Calculated properties

WC predicts that a (11-20)-oriented CdS2TeZn2 surface [P3m1] (d_slab = 10.2 Å) (remark: doubtful: it includes the strain energy of another functional's geometry) has a surface energy per unit area of 0.37 J/m².

r²SCAN gives a (100)-oriented GdMoO5 surface [P2_1/c] a surface energy per unit area of 0.52 J/m².

r²SCAN predicts that a (110)-oriented L21 Fe2GaV surface (Fe2GaV-terminated, with Fe2GaV beneath) has a surface energy per unit area of 2.19 J/m².

r²SCAN predicts that the (110) surface of Rh2HfSi [Fm-3m] has a surface energy per unit area of 1.31 J/m².

r²SCAN gives the (100) surface of SrAu2Ga2 [P4/nmm] a surface energy per unit area of 0.87 J/m².

r2SCAN+rVV10 predicts that a (110)-oriented chalcopyrite As2BeGe surface has a surface energy per unit area of 1.07 J/m².

r²SCAN predicts that a (310)-oriented MoRu2 surface [Cmcm] has a surface energy per unit area of 2.67 J/m².

r²SCAN predicts that a (110)-oriented MnMoNbTa surface [P4mm] (d_slab = 6.6 Å) (remark: doubtful: the cells may be in different spin or electronic states, so their differences needn't come from the stated change) has a surface energy per unit area of 2.48 J/m².

SevenNet-l3i5 (machine-learned potential) gives a (101)-oriented Cs2I4Te surface [I4/mmm] (d_slab = 12.9 Å) a surface energy per unit area of 0.03 J/m².

PET-OMat-S (machine-learned potential) gives a (010)-oriented NaNiO2 surface [Pmmn] (d_slab = 9.0 Å) a surface energy per unit area of 0.34 J/m².

r²SCAN gives a (20-1)-oriented C3Hf2Zr2 surface [C2/m] (Zr-terminated, with C beneath) a surface energy per unit area of 2.61 J/m².

r2SCAN+rVV10 gives a (302)-oriented CaS4Sc2 surface [Pnma] a surface energy per unit area of 0.90 J/m².

PBEsol+D3(BJ) gives a (11-20)-oriented Cd2HgS3 surface [P3m1] (d_slab = 8.3 Å) a surface energy per unit area of 0.65 J/m².

r²SCAN predicts that a (11-20)-oriented Ba3C3IrN3 surface [P6_3/m] (terminated by N (out of BaN), with Ba, N, C, Ba (out of BaN) and BaCN beneath) has a surface energy per unit area of 0.53 J/m².

r²SCAN gives a (210)-oriented perovskite O3RbU surface a surface energy per unit area of 1.06 J/m².

r²SCAN predicts that a (100)-oriented AlB2Mn2 surface [P4/mbm] (Mn-terminated, with B beneath) has a surface energy per unit area of 2.72 J/m².

r²SCAN gives the (01-11) surface of Ca2Y2CuAu3Si4 [P-3m1] a surface energy per unit area of 1.07 J/m².

PET-OMat-S (machine-learned potential) predicts that a (110)-oriented Al5AuRu4 surface [P4/mmm] (d_slab = 8.6 Å) has a surface energy per unit area of 1.79 J/m².

r2SCAN+rVV10 gives the (13-3) surface of Cu2InTe3 [Cc] a surface energy per unit area of 0.54 J/m².

r2SCAN+D4 gives a (20-21)-oriented SbTe2 surface [P-3m1] a surface energy per unit area of 0.24 J/m².

r²SCAN predicts that the (210) surface of Pr2TiO5 [Pnma] (ending in 3 O over 2 O) has a surface energy per unit area of 0.78 J/m².

r²SCAN predicts that a (112)-oriented Ba3O5Si surface [I4/mcm] has a surface energy per unit area of 0.78 J/m².

r²SCAN gives a (001)-oriented CoPTa surface [Pnma] (Co-terminated, with P beneath) a surface energy per unit area of 2.40 J/m².

vdW-DF3-opt2 gives a (001)-oriented Sc3Se surface [Cmcm] (d_slab = 4.2 Å) (remark: doubtful: it includes the strain energy of another functional's geometry) a surface energy per unit area of 1.62 J/m².